First-principles data

We ran r2SCAN on Li5Sc2Ti6C3 (R-3m) and found that its unit cell volume (hexagonal axes) is 816.5 Å³, its number of formula units Z is 3 and its volume per atom is 17.01 Å³.
We ran r2SCAN on ordered Si0.5Sn0.5 (P63mc, No. 186) and found that its unit cell volume is 108.7 Å³ and its number of atoms in the cell is 4.